* PbSn (space group R-3m), -2% uniaxial strain along [1-100]: r2SCAN c-axis lattice parameter 47.02 Å, ρ_calc 7.043 g/cc, average nearest-neighbor distance 2.897 Å, shortest Sn–X distance (X in the first shell) 2.841 Å, distance from tin to the furthest atom in its first coordination sphere 2.928 Å, average strain perpendicular to the loading direction 0.618 %